First-principles data

With r²SCAN+rVV10, we obtain for orthorhombic Y<sub>2</sub>Se<sub>3</sub> (Fddd, No. 70) (remark: without LO-TO splitting) a top zone-centre optical mode of 232 cm^-1.
With DFT (r2SCAN), we obtain for rhombohedral LaGaO<sub>3</sub> (R-3c, No. 167) (remark: without LO-TO splitting) a top zone-centre optical mode of 719 cm^-1.
With DFT (r2SCAN), we obtain for HgBeO2 (I-42d) (remark: has imaginary modes; without LO-TO splitting) a top zone-centre optical mode of 693 cm^-1.
With DFT (r2SCAN), we obtain for cubic TaRuFe<sub>4</sub> (F-43m, No. 216) (remark: doubtful; without LO-TO splitting) a top zone-centre optical mode of 443 cm^-1.